Q: What does r2SCAN+rVV10 give for AgTe3 [Im-3m]?
A: The degree of current spin polarization (negative when minority-spin dominated) is 0.00 %, the square root of the Fermi-surface average of v_F² is 9.27 10⁵ m/s, the smallest principal plasma frequency is 6.75 eV, the resistivity × mean free path (ρλ) is 11.8 10⁻¹⁶ Ω m², the ρ_0λ along the optimal transport axis is 11.8 10⁻¹⁶ Ω m² and the resistivity–mean free path product along the least favorable axis is 11.8 10⁻¹⁶ Ω m².

Q: What does r2SCAN give for Au5InTe [P4/mmm]?
A: The reflectance at a wavelength of 450 nm is 60 %, the reflectance at a wavelength of 550 nm is 66 %, the reflectance at a wavelength of 633 nm is 72 % and the reflectance at a wavelength of 650 nm is 72 %.

Q: What does r2SCAN give for Y2CrN4 [P21/m] (remark: elastically unstable)?
A: The elastic tensor component C44 is 44.9 GPa, the elastic tensor component C55 is 79.9 GPa, the elastic tensor component C66 is 12.5 GPa, the elastic tensor component C15 is -35.0 GPa, the elastic tensor component C25 is -11.2 GPa and the elastic tensor component C35 is -25.4 GPa.

Q: What does anisotropic Eliashberg theory in PBEsol give for TiV2C3 [C2/m]?
A: The anisotropic Eliashberg T_c is 6.9 K.